When half-Heusler MgAgSb (at 300 K) is calculated with r2SCAN+rVV10, the cubic forces at classical thermal displacements percent of harmonic is 23, the four phonon percent of heat carrying phonons scattering is 20 and the tunnelling percent of conductivity is 4. We ran r2SCAN+rVV10 on the rubidium platinum sulfide Rb2Pt3S4 (Fmmm, no. 69) (at 600 K) and found that its lattice thermal conductivity (a) is 1.7 W/(m K), its lattice thermal conductivity (b) is 1.5 W/(m K) and its lattice thermal conductivity (c) is 0.31 W/(m K). When substitutional Mn on the Ga site next to a H interstitial in wurtzite GaN (P63mc, no. 186) is calculated with HSE06 (remark: shallow levels aren't counted), the highest stable charge is 2 e and the lowest stable charge is 0 e. We ran r²SCAN on intermetallic LaPdAu2Zn2 (Cmmm, no. 65) and found that its electrons per atom (filled shells, Au 5d) is 9.6, its band centre from the Fermi level (filled shells, Au 5d) is -5.09 eV, its electrons per atom (filled shells, Zn 3d) is 10 and its band centre from the Fermi level (filled shells, Zn 3d) is -7.58 eV. When the bismuth tin selenide Bi4SnSe7 (P-3m1, no. 164) (at 300 K) is calculated with r2SCAN+rVV10, the lattice thermal conductivity (a) is 1.7 W/(m K) and the lattice thermal conductivity (b) is 1.7 W/(m K). When the barium vanadium oxide Ba2VO4 (I4/mmm, no. 139) is calculated with r²SCAN, the lowest optical phonon at the zone centre (negative if imaginary) is -104.5 cm⁻¹. We ran r2SCAN+rVV10 with HSE06 band edges on antisite S on the Bi sublattice in bismuth indium sulfide BiInS3 (Pnma, no. 62) (in the growth that favours it most) (remark: further charges may be stable) and found that its formation energy with Fermi level at valence band top (charge +1) is 0.31 eV, its formation energy with Fermi level at valence band top (charge 0) is 1.48 eV and its formation energy with Fermi level at valence band top (charge -1) is 2.59 eV. We ran LDA on the (11-20) surface of Mg4ZnSe5 (R3m) (8.3 Å film) and found that its surface ionization energy is 6.25 eV. We ran HISS+SOC on TiSe (P-6m2) (on the lattice of TiS) and found that its density of states within about 0.2 eV of the Fermi level is 0.098 states/eV per atom. When C12H11N3OS (P-1, no. 2) is calculated with r2SCAN+rVV10, the electron mass (at 14° from a) is 1.2 m_e, the electron mass (at 19° from c) is 2.5 m_e and the electron mass (at 4° from the normal to the ac plane) is 17 m_e. We ran PBE+U on monoclinic CuMnO2 (remark: in its own antiferromagnetic order) and found that its magnetic moment is 0.00 μB per atom. We ran r2SCAN+D3(BJ) on ordered Hf0.5Zr0.5Se1.75Te0.25 (Cm, no. 8) (at 3 GPa) and found that its lattice constant a is 24.92 Å, its lattice constant b is 3.729 Å, its lattice constant c is 6.471 Å, its density is 6.974 g/cm³, its mean distance to the nearest neighbour is 2.665 Å and its shortest distance from Zr to its first shell of neighbours is 2.648 Å. We ran r²SCAN on Ag3Zn7Al2 (P2/m) and found that its mean Bader charge (Ag) is -0.38 e, its mean Bader charge (Zn) is -0.02 e and its mean Bader charge (Al) is 0.65 e. When intermetallic LiPaNi4 (F-43m, no. 216) is calculated with r²SCAN, the states at the Fermi level per eV per atom of its element (Pa 6d) is 0.20, the states at the Fermi level per eV per atom of its element (Pa 5f) is 0.18 and the states at the Fermi level per eV per atom of its element (Ni 3d) is 0.25. We ran r²SCAN on the manganese aluminum boride Mn5Al2B2 (Cmce, no. 64) and found that its elastic constant (C11) is 202 GPa, its elastic constant (C12) is 79.4 GPa, its elastic constant (C13) is 78.2 GPa, its elastic constant (C22) is 281 GPa, its elastic constant (C23) is 19.9 GPa and its elastic constant (C33) is 265 GPa. We ran PBE0+SOC on ordered AgGaSe0.5S0.5Te (C2, no. 5) (+1% biaxial strain in the (001) plane) and found that its lowest optical phonon at the zone centre (negative if imaginary) is 30.01 cm⁻¹.